Computed values

WC-type ZrSe by BEEF-vdW -> density of states within about 0.2 eV of the Fermi level 0.105 states/eV per atom
Tc (10-10) on a SnTe (100) substrate by r²SCAN+rVV10 (remark: this method failed a lab check: work of separation) -> work of separation 2.31 J/m²
CdMgSTe (space group P3m1), under uniaxial strain of +1% in the [0001] direction, other dimensions fixed by PBEsol+D3(BJ) -> lowest optical phonon at the zone centre (negative if imaginary) 37.51 cm⁻¹
copper gold indium telluride CuAu2InTe4 (space group I-42m) by r²SCAN+rVV10 -> interband ε2 (0.5 eV) 23, interband ε2 (0.75 eV) 16, interband ε2 (1 eV) 15, interband ε2 (1.25 eV) 7.5, interband ε2 (1.5 eV) 3.7, interband ε2 (2 eV) 3.2
ReTaS3Te (space group P3m1) by rVV10 -> density 7.688 g/cm³, mean distance to the nearest neighbour 2.518 Å, lattice constant a 3.426 Å, lattice constant c 12.56 Å, mean distance from the Re site to its 6 nearest neighbours 2.446 Å
Sr2MgReO6 (space group C2/m) by r2SCAN meta-GGA -> field gradient Vzz (Sr) -1.25 ×10²¹ V/m², field gradient's asymmetry (Sr) 0.89, quadrupole coupling size (Sr) 9.23 MHz, highest NQR line (Sr) 1.43 MHz, field gradient Vzz (Mg) 0.08 ×10²¹ V/m², field gradient's asymmetry (Mg) 0.35
ordered Sc3In0.5Ga0.5 (space group P4/mmm) by r2SCAN meta-GGA -> mean interband ε2 from 800 to 2500 nm 34
SnTi3C2 MAX phase (space group P63/mmc) by r2SCAN meta-GGA -> states at the Fermi level per eV per atom of its element (Ti 3d) 0.56, states at the Fermi level per eV per atom of its element (Sn 5s) 0.015, states at the Fermi level per eV per atom of its element (Sn 5p) 0.14, states at the Fermi level per eV per atom of its element (C 2p) 0.043